r²SCAN run on Fe2CoAl in P4mm finished: ε″ (interband, 3 eV) = 19, ε″ (interband, 5 eV) = 6.5
TASK run on As2K2Ti in Ibam, Nb at the Ti position, 1 in 6 finished: net spin magnetisation per cell = 1 μB, maximum atom-resolved spin moment = 0.450 μB
MACE-MPA-0 (machine-learned potential) run on CoFe14Pd in I4/mmm finished: bulk modulus = 189 GPa
LDA run on NbTa6W5 in Immm, -1.5% biaxial strain in the (001) plane finished: average DOS within approximately ±0.4 eV of the Fermi level = 0.832 states/eV per atom